According to r²SCAN, Sc5Rh4Zn in P4/mmm has an unscreened Drude plasma frequency ħω_p of 4.08 eV, a lowest unscreened intraband plasma energy over electric-field directions of 3.78 eV, a lowest plasmon frequency of 11.98 eV, a localized surface plasmon resonance quality factor −ε_1/ε_2 at 633 nm of 0.50, an opaque-surface solar absorptance α_sol of 41 % and a visible transmittance T_vis at a film thickness of 10 nm of 44 %. According to r²SCAN, Au2Zn3 in Cmcm has an unscreened Drude plasma frequency ħω_p of 7.80 eV, a lowest unscreened intraband plasma energy over electric-field directions of 6.63 eV, a localized surface plasmon resonance quality factor −ε_1/ε_2 at 633 nm of 1.0, an opaque-surface solar absorptance α_sol of 23 %, a visible transmittance T_vis at a film thickness of 10 nm of 26 % and a width of the hyperbolic region of 0.00 eV. At the r²SCAN level, SrRh2InSi in P4/nmm shows an unscreened Drude plasma frequency ħω_p of 4.21 eV, a lowest plasmon frequency of 13.69 eV, a localized surface plasmon resonance quality factor −ε_1/ε_2 at 633 nm of 0.41, an opaque-surface solar absorptance α_sol of 40 %, a visible transmittance T_vis at a film thickness of 10 nm of 33 % and a width of the hyperbolic region of 0.00 eV. At the r²SCAN level, CaMgPt2Si2 in P-3m1 shows an unscreened Drude plasma frequency ħω_p of 5.95 eV, a lowest unscreened intraband plasma energy over electric-field directions of 2.63 eV, a lowest plasmon frequency of 16.05 eV, a localized surface plasmon resonance quality factor −ε_1/ε_2 at 633 nm of 0.53 and an opaque-surface solar absorptance α_sol of 39 %. According to r²SCAN, Ca2Mg3Ga in R-3m has an unscreened Drude plasma frequency ħω_p of 4.90 eV, a lowest unscreened intraband plasma energy over electric-field directions of 4.48 eV, a lowest plasmon frequency of 10.89 eV, a localized surface plasmon resonance quality factor −ε_1/ε_2 at 633 nm of 1.2, an opaque-surface solar absorptance α_sol of 26 % and a visible transmittance T_vis at a film thickness of 10 nm of 41 %. According to r²SCAN, La2Cu3Zn5 in Ibam has an unscreened Drude plasma frequency ħω_p of 3.06 eV, a lowest unscreened intraband plasma energy over electric-field directions of 2.43 eV, a lowest plasmon frequency of 12.58 eV, a localized surface plasmon resonance quality factor −ε_1/ε_2 at 633 nm of 0.65, an opaque-surface solar absorptance α_sol of 34 % and a visible transmittance T_vis at a film thickness of 10 nm of 29 %. At the r²SCAN level, LaMgPd4Sb2 in R-3m shows an unscreened Drude plasma frequency ħω_p of 4.02 eV, a lowest unscreened intraband plasma energy over electric-field directions of 1.93 eV, a lowest plasmon frequency of 12.50 eV, a localized surface plasmon resonance quality factor −ε_1/ε_2 at 633 nm of 0.26, an opaque-surface solar absorptance α_sol of 45 % and a visible transmittance T_vis at a film thickness of 10 nm of 40 %. At the r²SCAN level, Sr6BiO8 in Fm-3m shows an unscreened Drude plasma frequency ħω_p of 1.23 eV, a lowest plasmon frequency of 0.61 eV, an interband absorption onset energy of 2.40 eV, a spectral width of the transmission window above the plasmon of 1.78 eV, an opaque-surface solar absorptance α_sol of 89 % and a visible transmittance T_vis at a film thickness of 10 nm of 92 %. At the r²SCAN level, BaCa2Au2 in Cmc2_1 shows an unscreened Drude plasma frequency ħω_p of 2.41 eV, a lowest unscreened intraband plasma energy over electric-field directions of 2.13 eV, a lowest plasmon frequency of 8.57 eV, a localized surface plasmon resonance quality factor −ε_1/ε_2 at 633 nm of 1.2, an opaque-surface solar absorptance α_sol of 35 % and a visible transmittance T_vis at a film thickness of 10 nm of 52 %. At the r²SCAN level, Ca3Ag2In4 in C2/m shows an unscreened Drude plasma frequency ħω_p of 3.74 eV, a lowest unscreened intraband plasma energy over electric-field directions of 2.98 eV, a lowest plasmon frequency of 11.13 eV, a localized surface plasmon resonance quality factor −ε_1/ε_2 at 633 nm of 0.49, an opaque-surface solar absorptance α_sol of 39 % and a visible transmittance T_vis at a film thickness of 10 nm of 26 %. According to r2SCAN+rVV10, BaSrAs3 in Cmmm has an unscreened Drude plasma frequency ħω_p of 2.74 eV, a lowest unscreened intraband plasma energy over electric-field directions of 1.72 eV, a lowest plasmon frequency of 11.58 eV, an opaque-surface solar absorptance α_sol of 62 %, a visible transmittance T_vis at a film thickness of 10 nm of 62 % and a width of the hyperbolic region of 0.16 eV. At the r²SCAN level, Pd4Zn2GaSn in P4/mmm shows an unscreened Drude plasma frequency ħω_p of 7.41 eV, a lowest unscreened intraband plasma energy over electric-field directions of 7.33 eV, a lowest plasmon frequency of 12.84 eV, a localized surface plasmon resonance quality factor −ε_1/ε_2 at 633 nm of 1.3, an opaque-surface solar absorptance α_sol of 29 % and a visible transmittance T_vis at a film thickness of 10 nm of 56 %. According to r²SCAN, Ca2RuRhSi2 in P-4m2 has an unscreened Drude plasma frequency ħω_p of 2.85 eV, a lowest unscreened intraband plasma energy over electric-field directions of 2.19 eV, a lowest plasmon frequency of 16.02 eV, an opaque-surface solar absorptance α_sol of 51 %, a visible transmittance T_vis at a film thickness of 10 nm of 33 % and a width of the hyperbolic region of 0.00 eV. According to r²SCAN, Sc4Sb2AsSe in P2/m has an unscreened Drude plasma frequency ħω_p of 3.54 eV, a lowest unscreened intraband plasma energy over electric-field directions of 3.41 eV, a lowest plasmon frequency of 16.62 eV, an opaque-surface solar absorptance α_sol of 59 %, a visible transmittance T_vis at a film thickness of 10 nm of 37 % and a width of the hyperbolic region of 0.00 eV. At the r²SCAN level, V2IrSi in Immm shows an unscreened Drude plasma frequency ħω_p of 4.80 eV, a lowest unscreened intraband plasma energy over electric-field directions of 3.04 eV, a lowest plasmon frequency of 21.32 eV, an opaque-surface solar absorptance α_sol of 42 %, a visible transmittance T_vis at a film thickness of 10 nm of 18 % and a width of the hyperbolic region of 0.00 eV. At the r²SCAN level, Ca4RhCu in C2/c shows an unscreened Drude plasma frequency ħω_p of 2.79 eV, a lowest unscreened intraband plasma energy over electric-field directions of 2.59 eV, a lowest plasmon frequency of 9.73 eV, a localized surface plasmon resonance quality factor −ε_1/ε_2 at 633 nm of 0.73, an opaque-surface solar absorptance α_sol of 38 % and a visible transmittance T_vis at a film thickness of 10 nm of 45 %. According to r²SCAN, Ba2Pd3Cu in R-3m has an unscreened Drude plasma frequency ħω_p of 3.42 eV, a lowest unscreened intraband plasma energy over electric-field directions of 3.27 eV, a lowest plasmon frequency of 8.44 eV, an opaque-surface solar absorptance α_sol of 51 %, a visible transmittance T_vis at a film thickness of 10 nm of 28 % and a width of the hyperbolic region of 0.00 eV. According to r²SCAN, Zr2NH2 in P-3m1 has an unscreened Drude plasma frequency ħω_p of 6.32 eV, a lowest unscreened intraband plasma energy over electric-field directions of 5.89 eV, a lowest plasmon frequency of 17.49 eV, a localized surface plasmon resonance quality factor −ε_1/ε_2 at 633 nm of 0.88, an opaque-surface solar absorptance α_sol of 31 % and a visible transmittance T_vis at a film thickness of 10 nm of 37 %. At the r²SCAN level, Ru2MnSn in Fm-3m shows an unscreened Drude plasma frequency ħω_p of 3.74 eV, a lowest plasmon frequency of 21.14 eV, an opaque-surface solar absorptance α_sol of 47 %, a visible transmittance T_vis at a film thickness of 10 nm of 22 % and an avg. Im ε_inter for λ from 800 to 2500 nm of 24. At the r²SCAN level, LuPdAl in P-62m shows an unscreened Drude plasma frequency ħω_p of 4.75 eV, a lowest unscreened intraband plasma energy over electric-field directions of 3.99 eV, a lowest plasmon frequency of 15.15 eV, a localized surface plasmon resonance quality factor −ε_1/ε_2 at 633 nm of 0.18, an opaque-surface solar absorptance α_sol of 38 % and a visible transmittance T_vis at a film thickness of 10 nm of 34 %. At the r²SCAN level, Y3Al11 in Immm shows an unscreened Drude plasma frequency ħω_p of 4.03 eV, a lowest unscreened intraband plasma energy over electric-field directions of 3.80 eV, a lowest plasmon frequency of 14.56 eV, a localized surface plasmon resonance quality factor −ε_1/ε_2 at 633 nm of 0.21, an opaque-surface solar absorptance α_sol of 32 % and a visible transmittance T_vis at a film thickness of 10 nm of 14 %. At the r²SCAN level, CaIr2Ga3 in Cmcm shows an unscreened Drude plasma frequency ħω_p of 3.76 eV, a lowest unscreened intraband plasma energy over electric-field directions of 3.53 eV, a lowest plasmon frequency of 14.39 eV, a localized surface plasmon resonance quality factor −ε_1/ε_2 at 633 nm of 0.49, an opaque-surface solar absorptance α_sol of 41 % and a visible transmittance T_vis at a film thickness of 10 nm of 37 %. According to r²SCAN, YRuAl in Pnma has an unscreened Drude plasma frequency ħω_p of 3.82 eV, a lowest unscreened intraband plasma energy over electric-field directions of 3.25 eV, a lowest plasmon frequency of 15.35 eV, a localized surface plasmon resonance quality factor −ε_1/ε_2 at 633 nm of 0.07, an opaque-surface solar absorptance α_sol of 38 % and a visible transmittance T_vis at a film thickness of 10 nm of 18 %. At the r²SCAN level, CoMn2S4 in Fd-3m shows an unscreened Drude plasma frequency ħω_p of 2.16 eV, a lowest plasmon frequency of 20.62 eV, an opaque-surface solar absorptance α_sol of 61 %, a visible transmittance T_vis at a film thickness of 10 nm of 46 % and an avg. Im ε_inter for λ from 800 to 2500 nm of 16. At the r²SCAN level, La6In5Ge in Cmmm shows an unscreened Drude plasma frequency ħω_p of 3.11 eV, a lowest unscreened intraband plasma energy over electric-field directions of 2.64 eV, a lowest plasmon frequency of 11.81 eV, a localized surface plasmon resonance quality factor −ε_1/ε_2 at 633 nm of 0.08, an opaque-surface solar absorptance α_sol of 41 % and a visible transmittance T_vis at a film thickness of 10 nm of 22 %. At the r²SCAN level, Li2SbSe3 in C2/m shows an unscreened Drude plasma frequency ħω_p of 2.35 eV, a lowest unscreened intraband plasma energy over electric-field directions of 2.11 eV, a lowest plasmon frequency of 6.23 eV, an opaque-surface solar absorptance α_sol of 70 %, a visible transmittance T_vis at a film thickness of 10 nm of 64 % and a width of the hyperbolic region of 0.00 eV. According to r²SCAN, NbRhZn in Imm2 has an unscreened Drude plasma frequency ħω_p of 5.09 eV, a lowest unscreened intraband plasma energy over electric-field directions of 3.56 eV, a lowest plasmon frequency of 13.14 eV, an opaque-surface solar absorptance α_sol of 41 %, a visible transmittance T_vis at a film thickness of 10 nm of 23 % and a width of the hyperbolic region of 0.00 eV. According to r²SCAN, ZnIn3 in P4/mmm has an unscreened Drude plasma frequency ħω_p of 9.83 eV, a lowest unscreened intraband plasma energy over electric-field directions of 9.13 eV, a lowest plasmon frequency of 11.13 eV, a localized surface plasmon resonance quality factor −ε_1/ε_2 at 633 nm of 3.3, an opaque-surface solar absorptance α_sol of 8 % and a visible transmittance T_vis at a film thickness of 10 nm of 14 %. At the r²SCAN level, Hf4NiSi in I422 shows an unscreened Drude plasma frequency ħω_p of 3.02 eV, a lowest unscreened intraband plasma energy over electric-field directions of 2.66 eV, a lowest plasmon frequency of 17.30 eV, a localized surface plasmon resonance quality factor −ε_1/ε_2 at 633 nm of 0.40, an opaque-surface solar absorptance α_sol of 40 % and a visible transmittance T_vis at a film thickness of 10 nm of 33 %. According to r²SCAN, Ca2NiGa2 in C2/m has an unscreened Drude plasma frequency ħω_p of 3.33 eV, a lowest unscreened intraband plasma energy over electric-field directions of 1.95 eV, a lowest plasmon frequency of 12.52 eV, a localized surface plasmon resonance quality factor −ε_1/ε_2 at 633 nm of 0.44, an opaque-surface solar absorptance α_sol of 38 % and a visible transmittance T_vis at a film thickness of 10 nm of 33 %. According to r²SCAN, Co2ZnAl in P4/mmm has an unscreened Drude plasma frequency ħω_p of 3.00 eV, a lowest plasmon frequency of 17.75 eV, an opaque-surface solar absorptance α_sol of 44 %, a visible transmittance T_vis at a film thickness of 10 nm of 23 % and an avg. Im ε_inter for λ from 800 to 2500 nm of 38. According to r²SCAN, Ta2Rh3Pd3 in Pmmm has an unscreened Drude plasma frequency ħω_p of 3.60 eV, a lowest unscreened intraband plasma energy over electric-field directions of 3.25 eV, a lowest plasmon frequency of 9.60 eV, an opaque-surface solar absorptance α_sol of 41 %, a visible transmittance T_vis at a film thickness of 10 nm of 10 % and a width of the hyperbolic region of 0.00 eV.